r2SCAN with HSE06's shift predicts that amorphous germanium-antimony-selenium-sulfur (39 at.% Ge, 21 at.% Sb, 24 at.% Se and 16 at.% S) (remark: a learned potential made the glass) has a real part of the refractive index at 1550 nm of 4.015.
r2SCAN with HSE06's shift predicts that amorphous arsenic-antimony-selenium (23 at.% As, 34 at.% Sb and 43 at.% Se) (remark: a learned potential made the glass) has a real part of the refractive index at 1550 nm of 3.711.